Computed values

With r2SCAN+rVV10, we obtain for As1 Cs1 Mg1 (P4/nmm, no. 129) an energy above hull of 0.0 meV/atom, a cohesive energy of 2.74 eV/atom and a density of 4.25 g/cm³.

With r2SCAN, we obtain for B5 Be6 Ca3 F1 O16 (P63/m, no. 176) an energy above hull of 0.0 meV/atom, a cohesive energy of 6.45 eV/atom and a density of 3.10 g/cm³.

Calculations on Br6 Ca1 Tl4 (R-3c, no. 167) with r2SCAN+rVV10 yield an energy above hull of 22 meV/atom, a cohesive energy of 3.18 eV/atom, a density of 6.01 g/cm³ and a formation energy with spin-orbit coupling of -1.244 eV/atom.

With r2SCAN, we obtain for B2 Cu1 O6 Sr2 (C2/m, no. 12) an energy above hull of 7 meV/atom, a cohesive energy of 5.97 eV/atom and a density of 4.52 g/cm³.

Calculations on N1 O2 Si1 Y1 (Cmcm, no. 63) with r2SCAN yield an energy above hull of 3 meV/atom, a cohesive energy of 6.73 eV/atom and a density of 4.18 g/cm³.

Calculations on Tl2RhNp3O12 (P1) with r2SCAN yield an energy above hull of 76 meV/atom, a cohesive energy of 5.42 eV/atom, a density of 7.38 g/cm³ and a formation energy with spin-orbit coupling of -2.286 eV/atom.

Calculations on Cs2 F2 I4 U1 (C2/m, no. 12) with r2SCAN+U yield an energy above hull of 46 meV/atom and a density of 4.51 g/cm³.

With r2SCAN+rVV10, we obtain for Cs3La2AcS6 (C2/m) an energy above hull of 4 meV/atom, a cohesive energy of 4.95 eV/atom, a density of 4.59 g/cm³ and a formation energy with spin-orbit coupling of -2.191 eV/atom.

With r2SCAN, we obtain for Bi2 F8 Zn1 (C2/m, no. 12) an energy above hull of 25 meV/atom, a cohesive energy of 3.77 eV/atom, a density of 6.64 g/cm³ and a formation energy with spin-orbit coupling of -2.472 eV/atom.

With r2SCAN+rVV10, we obtain for Au1 Fr3 I6 (Immm, no. 71) an energy above hull of 43 meV/atom, a density of 5.59 g/cm³ and a formation energy with spin-orbit coupling of -1.060 eV/atom.

With r2SCAN+rVV10, we obtain for K3 Se6 Th2 Tl1 (C2/m, no. 12) an energy above hull of 36 meV/atom, a cohesive energy of 4.50 eV/atom, a density of 5.46 g/cm³ and a formation energy with spin-orbit coupling of -1.657 eV/atom.

With r2SCAN+U, we obtain for Mn2 O6 Sn1 Ti1 (R3, no. 146) an energy above hull of 39 meV/atom, a density of 5.50 g/cm³ and a formation energy with spin-orbit coupling of -2.369 eV/atom.

Calculations on Al2 C2 Sr1 (P-3m1, no. 164) with r2SCAN yield an energy above hull of 0.0 meV/atom, a cohesive energy of 5.07 eV/atom and a density of 3.89 g/cm³.

Calculations on C13H9ClO4 (P21, no. 4) with r2SCAN+rVV10 yield an energy above hull of 291 meV/atom, a cohesive energy of 5.21 eV/atom and a density of 1.63 g/cm³.

With r2SCAN+U, we obtain for Fe1 H2 O10 P3 (P21/c, no. 14) an energy above hull of 0.0 meV/atom and a density of 2.76 g/cm³.